Calculated properties

AgInSn2Br6 (R3) by r2SCAN + spin-orbit coupling => valence spin splitting 0.00 meV, valence spin splitting coefficient α 0.14 eV Å, conduction spin splitting 64 meV, conduction spin splitting coefficient α 0.56 eV Å
GeSi6C7 (I-4m2, #119) by GFN1-xTB (tight binding) => volume 11 Å³/atom